DFT results

| Formula | Space group | System | Functional | Vertical relaxation of surface bismuth (negative towards the centre of the slab) [angstrom] | Vertical relaxation of surface titanium (negative towards the centre of the slab) [angstrom] |
|---|---|---|---|---|---|
| La3TiBi5 | #193 | (10-11) slab, top layer half a layer of TiBi2, then La | r2SCAN+rVV10 | -0.02 | -0.45 |